According to LDA, Ge5SSe3Te (No. 160) (remark: doubtful: it relaxed to a cell whose proportions differ from the given one's by over 8%) has an enthalpy of formation of -0.26 eV per atom.